Computed values

hexagonal LiAlSi (P6_3mc, hexagonal) / r2SCAN / formation energy from the elements -0.2 eV per atom